Calculated properties

According to LDA, SnZrSe₄ [No. 10] has a calculated E_g of 0.00 eV. At the LDA level, rhombohedral TiBaO₃ [No. 160] (-0.8% isotropic strain within the (11-20) plane) shows a calculated E_g of 1.98 eV. In the lab, unstrained TiBaO3 (tetragonal, P4mm) shows a band gap of 3.2 eV.